DFT (r2SCAN) predicts that Ca3(AsO4)2 (R-3m) has an average QTAIM atomic volume of Ca of 12.0 Å^3, an average QTAIM atomic volume of As of 7.2 Å^3 and an average QTAIM atomic volume of O of 14.1 Å^3.